Simulation summary

According to r²SCAN, Mg2 N3 P1 (Cmc21) has an average linear thermal expansion coefficient at 1000 K of 7.6 ppm/°C and an average linear thermal expansion coefficient at 1300 K of 7.8 ppm/°C.